Computed values

| compound | symmetry | system | theory | cleavage energy [J/m2] |
|---|---|---|---|---|
| GeGaSbSe | P3m1 | free-standing 2D crystal, 2-layer-thick film | HSE06+D3 | 0.19 |
| Sb2CrS6 | C2/m | free-standing 2D crystal, 2-layer-thick film | rVV10 | 0.39 |